r2SCAN run on NiTa2B2 (P4/mbm) finished: unit cell volume = 111.1 Å³, number of atoms in the cell = 10, volume per atom = 11.11 Å³
HSE06 run on Ti3Au (P4/mmm) finished: unit cell volume (Z = 1) = 68.11 Å³
r2SCAN+U run on ordered Zr0.5Ti0.5O2 (C2) finished: unit cell volume (12 atoms) = 155.4 Å³
PBEsol run on NiIn2O4 (Imma) finished: unit cell volume = 345.8 Å³, number of formula units Z = 4, volume per atom = 12.35 Å³